First-principles data

We ran r2SCAN on Gd2Al3Ge4 in Cmce and found that its energy above hull (E_hull) is 45 meV atom⁻¹, its cohesive energy per atom is 4.28 eV per atom, its DOS(E_F) is 0.27 per eV per atom, its Sommerfeld constant without mass enhancement is 5.58 mJ/(mol K²) and its ρ is 6.52 g/cm^3.